Computed values

PBEsol predicts that AlNaTe2 (space group No. 164) has a lowest optical-branch frequency at the BZ center (negative for an imaginary mode) of 85.46 cm^-1, a mean phonon thermal conductivity κph at a temperature of 300 K of 2.366 W/m·K, a basal-plane (⊥ c) lattice thermal conductivity at T = 300 K of 2.899 W/m·K, a lattice thermal conductivity κL along c at 300 K of 1.301 W/m·K and a mean κ_lat of the monoisotopic crystal at T = 300 K of 2.399 W/m·K.
WC predicts that wurtzite MgTe (space group No. 186) (biaxial ε∥ = -1.5%, (0001) plane) has a lowest optical-branch frequency at the BZ center (negative for an imaginary mode) of 33.79 cm^-1.
r2SCAN gives ZnTe (space group P42/mnm) (remark: doubtful: two programs disagree under PBEsol) a lowest optical-branch frequency at the BZ center (negative for an imaginary mode) of 11.98 cm^-1.
PBEsol predicts that SrLaAuIn (space group F-43m) has a lowest optical-branch frequency at the BZ center (negative for an imaginary mode) of 41.20 cm^-1.